DFT results

ZnHg<sub>3</sub>S<sub>4</sub> (P-43m, No. 215), S<sub>Zn</sub>, in the growth that favours it most by r²SCAN+rVV10 with HSE06 band edges => formation energy with Fermi level at valence band top (charge -2) 4.10 eV
Sb<sub>8</sub>Se<sub>9</sub>S<sub>3</sub> (P-1, No. 2), Va<sub>Se</sub>, site 2i at 0.02 0.31 0.79, in the growth that favours it most by r²SCAN+rVV10 with HSE06 band edges (remark: further charges may be stable) => formation energy with Fermi level at valence band top (charge +2) -0.61 eV, formation energy with Fermi level at valence band top (charge 0) 1.01 eV
SrSeO3 (P21/m), Ba on Sr's site, in the growth that favours it most by r²SCAN with HSE06 band edges (remark: further charges may be stable) => formation energy with Fermi level at valence band top (charge 0) 0.29 eV
rock-salt SrTe (Fm-3m, No. 225), Fe<sub>Sr</sub>, in the growth that favours it most by r²SCAN+rVV10 with HSE06 band edges => formation energy with Fermi level at valence band top (charge +2) 1.64 eV, formation energy with Fermi level at valence band top (charge +1) 1.20 eV, formation energy with Fermi level at valence band top (charge 0) 1.70 eV, formation energy with Fermi level at valence band top (charge -1) 3.38 eV, formation energy with Fermi level at valence band top (charge -2) 6.58 eV
cinnabar (HgS) (P3<sub>2</sub>21, No. 154), Ni<sub>Hg</sub>, in the growth that favours it most by r²SCAN+rVV10 with HSE06 band edges => formation energy with Fermi level at valence band top (charge +4) 0.67 eV, formation energy with Fermi level at valence band top (charge +3) 0.34 eV, formation energy with Fermi level at valence band top (charge +1) 0.55 eV, formation energy with Fermi level at valence band top (charge 0) 0.92 eV, formation energy with Fermi level at valence band top (charge -1) 2.61 eV, formation energy with Fermi level at valence band top (charge -2) 5.14 eV
cubic Y2O3 (Ia-3), interstitial Mn, in the growth that favours it most by r²SCAN with HSE06 band edges => formation energy with Fermi level at valence band top (charge +5) -6.56 eV, formation energy with Fermi level at valence band top (charge +3) -5.80 eV, formation energy with Fermi level at valence band top (charge +2) -4.03 eV, formation energy with Fermi level at valence band top (charge 0) 5.07 eV
alpha-GeTe, Y<sub>Ge</sub>, in the growth that favours it most by r²SCAN+rVV10 with HSE06 band edges (remark: further charges may be stable) => formation energy with Fermi level at valence band top (charge +1) 0.70 eV, formation energy with Fermi level at valence band top (charge 0) 1.42 eV
Ca2Ta2O7 (C2/m), interstitial H, in the growth that favours it most by r²SCAN with HSE06 band edges => formation energy with Fermi level at valence band top (charge +1) -2.26 eV, formation energy with Fermi level at valence band top (charge 0) 2.52 eV, formation energy with Fermi level at valence band top (charge -1) 6.20 eV